Computed values

At the DFT (r2SCAN) level, Sn₄AuAg₃Ba₂ (P-4m2) shows a closest Ag–Sn contact distance of 2.78 Å, a closest Au–Sn contact distance of 2.80 Å and a closest Ba–Sn contact distance of 3.68 Å.

At the BEEF-vdW level, the (100) surface of Co₂CaP₂ (P4/nmm) (thickness t = 7.7 Å) shows a DOS within ~0.2 eV of E_F of 0.819 states/eV per atom.

According to DFT (r2SCAN), Hf₂ON₂ (P1) has a calculated E_g^dir of 2.53 eV and a calculated band gap including spin-orbit coupling of 2.42 eV.

According to r2SCAN+U+rVV10, Rb2MnPdBr6 (Fm-3m) has a mean Bader basin volume V_Bader of Rb of 28.7 Å3, a mean Bader basin volume V_Bader of Mn of 11.5 Å3, a mean Bader basin volume V_Bader of Pd of 16.6 Å3 and a mean Bader basin volume V_Bader of Br of 34.5 Å3.

According to DFT (r2SCAN), Zn₃AgCu (Pnma) has a 3d orbital population per Cu atom (occupied states) of 9.8, a copper 3d band centre (filled states only, Fermi level at zero) of -3.39 eV, a 4d orbital population per Ag atom (occupied states) of 9.8, a silver 4d band centre (filled states only, Fermi level at zero) of -5.75 eV, a 3d orbital population per Zn atom (occupied states) of 10 and a zinc 3d band centre (filled states only, Fermi level at zero) of -7.90 eV.

At the DFT (r2SCAN) level, Ga₂Pd₂La (P4/nmm) shows an imaginary dielectric function ε_2 (interband only) at 0.5 eV of 95, an imaginary dielectric function ε_2 (interband only) at 0.75 eV of 56, an imaginary dielectric function ε_2 (interband only) at 1 eV of 40, an imaginary dielectric function ε_2 (interband only) at 1.25 eV of 25, an imaginary dielectric function ε_2 (interband only) at 1.5 eV of 17 and an imaginary dielectric function ε_2 (interband only) at 2 eV of 13.

According to r2SCAN+U+rVV10, VCuRb₂Br₆ (P-3m1) has a 4p orbital population per Rb atom (occupied states) of 6.0, a rubidium 4p band centre (filled states only, Fermi level at zero) of -10.94 eV, a 3d orbital population per Cu atom (occupied states) of 9.8, a copper 3d band centre (filled states only, Fermi level at zero) of -1.13 eV, a 3d orbital population per V atom (occupied states) of 3.5 and a vanadium 3d band centre (filled states only, Fermi level at zero) of -2.75 eV.

According to r2SCAN+rVV10, YCeLiS₄ (Imma) has an average net Bader charge per Li atom of 0.91 e, an average net Bader charge per Ce atom of 1.98 e, an average net Bader charge per Y atom of 2.02 e and an average net Bader charge per S atom of -1.23 e.

According to hybrid DFT (HSE06), Bi₂Ba₅O₂ (P4/mmm) has an electronic contribution to the dielectric constant of 8.02, a refr. index of 2.83, a linear birefringence of 0.238, a reflectivity below the band gap of 0.229 and an electronic polarizability of 51.0 Å³ per formula unit.

According to hybrid DFT (HSE06), ordered Cs₁.₅Rb₀.₅MoO₄ (P-3m1) has a calculated energy band gap of 6.10 eV.

According to rev-vdW-DF2, CuRuZrSc (P4mm) (remark: doubtful: it includes the strain energy of another functional's geometry) has an enthalpy of formation of -0.44 eV atom⁻¹.

At the hybrid DFT (HSE06) level, ordered Mg₀.₅Cd₀.₅Te (I-42d) shows a calculated energy band gap of 2.45 eV.

At the DFT (r2SCAN) level, Cd2(SeO3)F2 (Pnma) shows a conduction-band effective mass along b of 1.3 mₑ, an electron effective mass along the c axis of 1.4 mₑ and a conduction-band effective mass along a of 1.4 mₑ.

At the r2SCAN with HSE06 band edges level, C on O's site in AlSiO3 (P-31m) (in the growth that favours it most) shows a formation energy E_f of the defect with charge +2 for a Fermi level at the top of the valence band of 3.20 eV, a formation energy E_f of the defect with charge +1 for a Fermi level at the top of the valence band of 3.76 eV, a formation energy E_f of the defect with charge 0 for a Fermi level at the top of the valence band of 5.39 eV, a formation energy E_f of the defect with charge -1 for a Fermi level at the top of the valence band of 7.83 eV and a formation energy E_f of the defect with charge -2 for a Fermi level at the top of the valence band of 12.74 eV.

At the hybrid DFT (HSE06) level, ordered LuTa₀.₅Nb₀.₅O₄ (C2) (superlattice period 1 + 1) shows an average distance from Ta to its 4 nearest neighbors of 1.897 Å and an average distance from Nb to its 4 nearest neighbors of 1.882 Å.

According to DFT (r2SCAN), Ca2LaAl9 (R-3m) has a 5d orbital population per La atom (occupied states) of 2.4, a lanthanum 5d band centre (filled states only, Fermi level at zero) of -2.15 eV, a 4f orbital population per La atom (occupied states) of 0.2, a lanthanum 4f band centre (filled states only, Fermi level at zero) of -1.38 eV, a 3p orbital population per Al atom (occupied states) of 2.3 and an aluminum 3p band centre (filled states only, Fermi level at zero) of -3.30 eV.